r²SCAN+rVV10 run on orthorhombic RbAuSe (space group Cmcm, orthorhombic) finished: total magnetic moment = 0.00 μB per formula unit
r²SCAN+rVV10 run on rhombohedral RbTl3Br2Cl2 (space group R-3m, rhombohedral) finished: net magnetic moment per formula unit = 0.00 μB
r2SCAN meta-GGA run on cubic FeCoP (space group F-43m, cubic) finished: magnetic moment per formula unit = 4.00 μB
LDA+U run on CoTeMoO6 (space group P21212) (remark: not the ground state) finished: magnetic moment per formula unit = 3.00 μB
DFT-LDA run on trigonal Ce2O2S (space group P-3m1, trigonal) finished: total spin moment = 1.87 μB per formula unit
HSE06 hybrid DFT run on CaTaSbO6 (space group P2/c) finished: magnetic moment = 0.00 μB per formula unit
r²SCAN+U run on monoclinic Li2Ni3O5 (space group C2/m, monoclinic) (remark: the magnetic order is undecided) finished: total spin moment = 4.0 μB per formula unit
r2SCAN meta-GGA run on hexagonal Ir3B2 (space group P63/mmc, hexagonal) finished: net moment = 0.00 μB/formula unit
r²SCAN-L run on rhombohedral MnCrF6 (space group R-3, rhombohedral) (remark: other calculations of this phase find no net moment) finished: net moment per formula unit = 7.00 μB
r²SCAN+rVV10 run on monoclinic ScBi3As4 (space group Pc, monoclinic) finished: magnetic moment = 0.00 μB per formula unit
r²SCAN+D4 run on rhombohedral Se2IBr2Cl (space group R3, rhombohedral) finished: total magnetic moment = 0.00 μB per formula unit
r2SCAN meta-GGA run on orthorhombic CaYScO4 (space group Pnma, orthorhombic) finished: net moment per formula unit = 0.00 μB